crystal & symmetry & method & remark & result \\
\hline
TiSi$_{6}$C$_{7}$ & R3m, no. 160 & MACE-MPA-0 (machine-learned potential) & - & unit cell volume (hexagonal axes) 460.2 Å³; number of formula units Z 3 \\
KAlTi2O6 & C2/c & DFT (r2SCAN) & - & conventional cell volume 591.2 Å³; number of atoms in the cell 40 \\
FePd$_{4}$Ni$_{4}$ & C2/m, no. 12 & EAM (force field) & - & unit-cell volume (Z = 2) 233.4 Å³; volume per atom 12.97 Å³ \\
Mn$_{2}$SiGe & P2$_{1}$, no. 4 & DFT (r2SCAN) & doubtful & volume of the unit cell 101.2 Å³; number of formula units Z 2 \\
Sc$_{2}$SeS$_{2}$ & Immm, no. 71 & hybrid DFT (HSE06) & - & conventional cell volume (10 atoms) 228.0 Å³ \\
HfCo2Ag & P4/mmm & BEEF-vdW & - & conventional cell volume (4 atoms) 58.32 Å³ \\
Nb$_{4}$MoGe$_{3}$ & I4/mcm, no. 140 & DFT (r2SCAN) & - & unit-cell volume (Z = 4) 521.6 Å³; volume per atom 16.30 Å³ \\
SbAsP$_{6}$ & R3, no. 146 & DFT (PBEsol) & - & unit cell volume (hexagonal axes) 494.8 Å³; number of atoms in the cell 24 \\
Na$_{3}$ScF$_{6}$ & P2$_{1}$/c, no. 14 & DFT (r2SCAN) & - & unit cell volume (Z = 2) 256.0 Å³ \\
Mg$_{3}$CdSe$_{4}$ & P$\bar{4}$3m, no. 215 & PET-MAD-S 1.6 (machine-learned potential) & - & volume of the unit cell 215.4 Å³; number of atoms in the cell 8 \\
NaLi2AcBi2 & P-3m1 & SCAN & - & cell volume (Z = 1) 162.2 Å³ \\
Fe$_{2}$CoNiPd$_{4}$P$_{4}$ & I$\bar{4}$2m, no. 121 & MACE-MPA-0 (machine-learned potential) & - & unit cell volume 305.3 Å³; number of formula units Z 2 \\
Bi$_{2}$TeSe & R$\bar{3}$m, no. 166 & r²SCAN+rVV10 & - & cell volume (hexagonal axes) 358.9 Å³; number of formula units Z 3 \\
1T-SiTe2 & P-3m1 & optB86b-vdW & - & unit cell volume (Z = 1) 82.86 Å³; volume per atom 27.62 Å³ \\
TiRhPtIn & I-4m2 & DFT (LDA) & - & conventional cell volume 122.0 Å³; number of formula units Z 2 \\
HfZrO$_{4}$ & P2$_{1}$/c, no. 14 & DFT (r2SCAN) & - & conventional cell volume (24 atoms) 267.6 Å³ \\
Sn$_{3}$Si$_{7}$ & R3m, no. 160 & MACE-MPA-0 (machine-learned potential) & - & volume of the conventional unit cell (hexagonal axes, 30 atoms) 739.5 Å³ \\
Ta$_{3}$Fe$_{7}$NiPt & P3m1, no. 156 & DFT (r2SCAN) & - & volume of the unit cell 157.1 Å³; number of atoms in the cell 12; volume per atom 13.09 Å³ \\
hexagonal ZnTe & P6$_{3}$mc, no. 186 & DFT (PBEsol) & - & conventional cell volume 111.8 Å³; number of atoms in the cell 4; volume per atom 27.95 Å³ \\
ZrNi$_{3}$P$_{2}$ & C2/m, no. 12 & DFT (r2SCAN) & - & cell volume (36 atoms) 451.1 Å³; volume per atom 12.53 Å³ \\
Ti$_{3}$HfCAs$_{3}$ & R3m, no. 160 & DFT (PBE) & - & unit cell volume (hexagonal axes, Z = 3) 386.5 Å³ \\
Au$_{2}$Cu & P$\bar{3}$m1, no. 164 & PET-MAD-S 1.6 (machine-learned potential) & - & volume of the conventional unit cell (Z = 1) 47.85 Å³ \\
cristobalite-type PNO & I2$_{1}$2$_{1}$2$_{1}$, no. 24 & HSEsol & - & unit-cell volume 149.1 Å³; number of atoms in the cell 12 \\
BaMgLaTaO$_{6}$ & F$\bar{4}$3m, no. 216 & MACE-MPA-0 (machine-learned potential) & - & unit cell volume 534.9 Å³; number of atoms in the cell 40 \\